Calculated properties

At the r2SCAN level, SrNi4As2 (R-3m) shows an energy above the convex hull of 43 meV/atom, a cohesive energy of 4.24 eV/atom, a N(EF) of 0.59 per eV per atom, an unrenormalized Sommerfeld coefficient γ0 of 9.73 mJ/(mol K²) and a D_calc of 7.23 g/cc. According to r2SCAN, Zr2CoZn (#38) has an energy above the convex hull of 101 meV/atom, a cohesive energy of 4.61 eV/atom, a N(EF) of 0.89 per eV per atom, an unrenormalized Sommerfeld coefficient γ0 of 8.36 mJ/(mol K²) and a D_calc of 7.20 g/cc. At the r2SCAN level, Zr2Rh3Zn2 (C2/m) shows an energy above the convex hull of 76 meV/atom, a cohesive energy of 5.10 eV/atom, a N(EF) of 0.39 per eV per atom, an unrenormalized Sommerfeld coefficient γ0 of 6.51 mJ/(mol K²) and a D_calc of 9.04 g/cc. According to r2SCAN, Ti2Pd2Au3 (C2/m) has an energy above the convex hull of 17 meV/atom, a cohesive energy of 4.50 eV/atom, a N(EF) of 0.55 per eV per atom, an unrenormalized Sommerfeld coefficient γ0 of 9.03 mJ/(mol K²), a D_calc of 13.34 g/cc and an energy of formation including the spin-orbit interaction of -0.552 eV/atom.